Computed values

According to r2SCAN, Y2Zn16In (space group R3m) has an unscreened plasma frequency of 4.37 eV, a root-mean-square Fermi velocity of 7.87 ×10⁵ m/s, a ρ_0 × λ of 21.3 ×10⁻¹⁶ Ω m², a plasma frequency along the direction where it is lowest of 4.20 eV, a max. plasma freq. of 4.70 eV and a best-axis ρλ of 19.2 ×10⁻¹⁶ Ω m².